Simulation summary

NdBi2O4I [P4/mmm], Te on I's site | DFT-HSE06 (remark: 4f levels left out) | transition level above valence band (0/-1) 1.17 eV | transition level below conduction band (0/-1) 0.87 eV
MgLaPd₂ [R3̄m, #166] | DFT-r2SCAN | resistivity times mean free path, ρλ (along c) 32.37 10⁻¹⁶ Ω m²
Lu₄Co₂NiZn [R3̄m, #166] | DFT-r2SCAN | density of states within about 0.2 eV of the Fermi level 0.679 states/eV per atom | shear modulus (Hill average) 48.66 GPa | Young's modulus (Hill average) 125.7 GPa | elastic constant C11 164.9 GPa | elastic constant C12 70.34 GPa | elastic constant C13 66.48 GPa
ScAgAl [P-6m2] | DFT-r2SCAN | resistivity times mean free path along worst axis 15.7 ×10⁻¹⁶ Ω m² | spin polarisation of current 12 %